AlN, gallium-carbon pair (Ga_Al–C_N) by PBE0 (remark: C_N–Ga_Al(+5) may not be converged) -> (5+/+) level relative to the valence band maximum 0.78 eV
P₁₄SnZn (space group Pnma), hydrogen in an interstitial position by r2SCAN with HSE06 band edges -> (+/-) level relative to the valence band maximum 1.40 eV, (+/-) level's depth below the conduction band minimum 0.49 eV
α-Al2O3 (space group R-3c), Mg on Al's site next to a vacancy of Al by r2SCAN (remark: Mg_Al–v_Al can rearrange into a lower defect) -> (-/2-) level relative to the valence band maximum 1.08 eV, (2-/3-) level relative to the valence band maximum 1.25 eV
4H-CSi (space group P6₃mc), hydrogen-oxygen pair (Hᵢ–O_C) by r2SCAN -> (3+/+) level relative to the valence band maximum -0.04 eV, (+/-) level relative to the valence band maximum 2.52 eV
Ca₂LaNbO₆ (space group R3), oxygen-site vacancy, Wyckoff 9b, (x, y, z) = (0.07, 0.67, 0.28) by r2SCAN with HSE06 band edges (remark: further charges may be stable) -> (2+/+) level relative to the valence band maximum 3.50 eV, (2+/+) level's depth below the conduction band minimum 1.82 eV, (+/0) level relative to the valence band maximum 4.20 eV, (+/0) level's depth below the conduction band minimum 1.13 eV
β-Ga2O3 (space group C2/m), Cl on O's site next to Ge on Ga's site by r2SCAN -> (2+/0) level relative to the valence band maximum 2.91 eV
ordered Mg₀.₂₅Zn₀.₇₅O (space group Pmn2₁), oxygen-site vacancy, at (0, 0.17, 0.62), Wyckoff 2a by r2SCAN with HSE06 band edges (remark: further charges may be stable) -> (2+/0) level relative to the valence band maximum 1.94 eV, (2+/0) level's depth below the conduction band minimum 1.26 eV
epsilon-Ag₂O₁₁V₄, tungsten on the vanadium site, site multiplicity 4, Wyckoff letter i, coordinates 0.15, 0, 0.15 by HSE06 -> (+/0) level relative to the valence band maximum 1.87 eV, (+/0) level's depth below the conduction band minimum 0.03 eV
baddeleyite-type HfO₂, strontium-indium pair (Sr_Hf–In_Hf) by r2SCAN (remark: the host may rearrange around In_Hf–Sr_Hf(-1)) -> (-/3-) level relative to the valence band maximum 0.86 eV
LaAg3P2S8 (space group C2/c), La vacancy by r2SCAN with HSE06 band edges -> (-/2-) level relative to the valence band maximum 1.43 eV, (-/2-) level's depth below the conduction band minimum 1.61 eV, (2-/3-) level relative to the valence band maximum 1.58 eV, (2-/3-) level's depth below the conduction band minimum 1.46 eV
PbSb2O6-type CaO₆Sb₂ (space group P-31m), hydrogen in an interstitial position by DD-RSH-CAM (remark: further charges may be stable) -> (+/0) level relative to the valence band maximum 6.24 eV, (+/0) level's depth below the conduction band minimum 0.46 eV, (0/-) level relative to the valence band maximum 6.53 eV
BeTe₄Zn₃ (space group I-42m), tellurium on the zinc site, at (0, 0, 0), Wyckoff 2a by HSE06 -> (2+/+) level relative to the valence band maximum 0.07 eV, (2+/+) level's depth below the conduction band minimum 2.71 eV, (+/0) level relative to the valence band maximum 0.47 eV, (+/0) level's depth below the conduction band minimum 2.32 eV, (0/-) level relative to the valence band maximum 1.53 eV, (0/-) level's depth below the conduction band minimum 1.26 eV